First-principles data

Compound & Space group & Functional & Square of the largest thickness-shear coupling factor k [%] & Largest thin-film piezoelectric coefficient e31,f [C/m2] & Maximum thin-film energy harvesting figure of merit [GPa] \\
\hline
chalcopyrite-type CuPN₂ & - & DFT-r2SCAN & 0.3 & 0.19 & 0.4 \\
MgZn₃Se₄ & P-43m, no. 215 & DFT-r2SCAN & 0.1 & 0.06 & 0.1 \\
Er3CuGeS7 & P63 & DFT-r2SCAN & 23.7 & 1.57 & 14.1 \\
PtSiS & Pca2₁, no. 29 & DFT-r2SCAN & 0.4 & 0.33 & 0.66 \\
CaLaMnCrO₆ & Pc, no. 7 & r²SCAN+U and HSE06 & 0.3 & 0.37 & 0.72 \\
Cu₂CdSiTe₂S₂ & Fmm2, no. 42 & DFT-r2SCAN & 1.2 & 0.26 & 0.66 \\
shimazakiite-4O (Ca₂B₂O₅) & - & DFT-r2SCAN & 0.5 & 0.16 & 0.4 \\
YScO₃ & P6₃cm, no. 185 & DFT-r2SCAN & 0.1 & 0.14 & 0.1 \\
La₅InS₈ & I-4, no. 82 & DFT-r2SCAN & 7.2 & 1.01 & 3.8 \\
HgZnS₂ & Pmn2₁, no. 31 & DFT-r2SCAN & 4.9 & 0.47 & 1.8 \\